Formula & Symmetry & Method & Result \\
\hline
Zr$_3$HfSc$_6$ & P2$_1$/m & DFT (r2SCAN) & Sc 3d partial density of states at the Fermi level per eV per Sc atom 0.91; Hf 5d partial density of states at the Fermi level per eV per Hf atom 1.12; Zr 4d partial density of states at the Fermi level per eV per Zr atom 1.05 \\
Pd$_4$Ca$_2$GeSi & P$\bar{3}$m1 & DFT (r2SCAN) & Ca 3d partial density of states at the Fermi level per eV per Ca atom 0.28; Pd 4d partial density of states at the Fermi level per eV per Pd atom 0.25; Ge 4s partial density of states at the Fermi level per eV per Ge atom 0.040; Ge 4p partial density of states at the Fermi level per eV per Ge atom 0.76; Si 3p partial density of states at the Fermi level per eV per Si atom 0.72 \\
GdZrSb & I4/mmm & r²SCAN+rVV10 & Gd 5d partial density of states at the Fermi level per eV per Gd atom 0.64; Gd 4f partial density of states at the Fermi level per eV per Gd atom 0.023; Zr 4d partial density of states at the Fermi level per eV per Zr atom 0.95; Sb 5s partial density of states at the Fermi level per eV per Sb atom 0.009; Sb 5p partial density of states at the Fermi level per eV per Sb atom 0.059 \\
Ga₂PdEr & Cmcm, no. 63 & DFT (r2SCAN) & Er 5d partial density of states at the Fermi level per eV per Er atom 0.61; Pd 4d partial density of states at the Fermi level per eV per Pd atom 0.17; Ga 4s partial density of states at the Fermi level per eV per Ga atom 0.028; Ga 4p partial density of states at the Fermi level per eV per Ga atom 0.26 \\
AlPdTa & I4mm & DFT (r2SCAN) & Ta 5d partial density of states at the Fermi level per eV per Ta atom 0.46; Pd 4d partial density of states at the Fermi level per eV per Pd atom 0.29; Al 3p partial density of states at the Fermi level per eV per Al atom 0.13 \\
Pt$_4$Sr$_2$GeAs$_3$ & P$\bar{4}$m2 & DFT (r2SCAN) & Sr 4d partial density of states at the Fermi level per eV per Sr atom 0.39; Pt 5d partial density of states at the Fermi level per eV per Pt atom 0.46; Ge 4s partial density of states at the Fermi level per eV per Ge atom 0.14; Ge 4p partial density of states at the Fermi level per eV per Ge atom 0.35; As 4s partial density of states at the Fermi level per eV per As atom 0.076; As 4p partial density of states at the Fermi level per eV per As atom 0.52 \\
Cu$_3$Pd$_2$Ti$_2$ & C2/m & DFT (r2SCAN) & Ti 3d partial density of states at the Fermi level per eV per Ti atom 1.09; Pd 4d partial density of states at the Fermi level per eV per Pd atom 0.15; Cu 3d partial density of states at the Fermi level per eV per Cu atom 0.11 \\
ThMnRbS$_3$ & Cmcm & r²SCAN+rVV10 & Mn 3d partial density of states at the Fermi level per eV per Mn atom 0.55; Th 6d partial density of states at the Fermi level per eV per Th atom 0.29; Th 5f partial density of states at the Fermi level per eV per Th atom 0.20; S 3p partial density of states at the Fermi level per eV per S atom 0.020 \\